Q: What does DFT (r2SCAN) give for AlCoHf (P-62m, #189)?
A: The elastic stiffness constant C11 is 244 GPa, the elastic stiffness constant C12 is 89.5 GPa, the elastic stiffness constant C13 is 121 GPa, the elastic stiffness constant C33 is 194 GPa and the elastic stiffness constant C44 is 113 GPa.

Task: estimate the DFT (r2SCAN) result for BaSr2MoN4 (Pmn21).
Answer: elastic stiffness constant C44 28.5 GPa, elastic stiffness constant C55 35.7 GPa and elastic stiffness constant C66 13.2 GPa

Task: estimate the DFT (r2SCAN) result for PtMg2Ba (Cmcm, #63).
Answer: elastic stiffness constant C44 19.6 GPa, elastic stiffness constant C55 29.6 GPa and elastic stiffness constant C66 21.8 GPa

Task: estimate the DFT (r2SCAN) result for Pt2PdTi5 (P-4m2, #115).
Answer: elastic stiffness constant C11 291 GPa, elastic stiffness constant C12 115 GPa, elastic stiffness constant C13 115 GPa, elastic stiffness constant C33 334 GPa, elastic stiffness constant C44 66.4 GPa and elastic stiffness constant C66 60.5 GPa

Q: What does DFT (r2SCAN) give for AlDy (Pbcm, #57)?
A: The elastic stiffness constant C11 is 140 GPa, the elastic stiffness constant C12 is 39.7 GPa, the elastic stiffness constant C13 is 26.5 GPa, the elastic stiffness constant C22 is 141 GPa, the elastic stiffness constant C23 is 35.7 GPa and the elastic stiffness constant C33 is 136 GPa.

Q: What does r2SCAN+rVV10 give for La6As2P3S (C2/m, #12)?
A: The elastic stiffness constant C44 is 73.8 GPa, the elastic stiffness constant C55 is 40.1 GPa, the elastic stiffness constant C66 is 36.0 GPa, the elastic stiffness constant C15 is 17.3 GPa, the elastic stiffness constant C25 is -9.4 GPa and the elastic stiffness constant C35 is -7.9 GPa.

Q: What does DFT (r2SCAN) give for Mo2U4Na3CsO20 (P-1, #2)?
A: The elastic stiffness constant C11 is 39.5 GPa, the elastic stiffness constant C12 is 18.4 GPa, the elastic stiffness constant C13 is 24.9 GPa, the elastic stiffness constant C22 is 121 GPa, the elastic stiffness constant C23 is 47.8 GPa and the elastic stiffness constant C33 is 105 GPa.

Task: estimate the DFT (r2SCAN) result for Mg2AlO5B (Pbam, #55).
Answer: elastic stiffness constant C44 52.2 GPa, elastic stiffness constant C55 68.9 GPa and elastic stiffness constant C66 154 GPa